Calculations on Be(H2PO2)(OH) (space group I212121) with PBE yield a unit cell volume (Z = 4) of 463.0 Å³.
Calculations on La₂Pd₆SnGe (space group C2/m) with SOGGA (remark: doubtful: it relaxed to a cell whose proportions differ from the given one's by over 8%) yield a unit cell volume (20 atoms) of 382.5 Å³ and a volume per atom of 19.12 Å³.
Calculations on SrCo2Ti2O8 (space group R-3) with PBE+U yield a unit cell volume (hexagonal axes, 39 atoms) of 484.8 Å³ and a volume per atom of 12.43 Å³.
With PBE, we obtain for La₂Ni₂In (space group P4/mbm) a unit cell volume of 226.4 Å³, a number of atoms in the cell of 10 and a volume per atom of 22.64 Å³.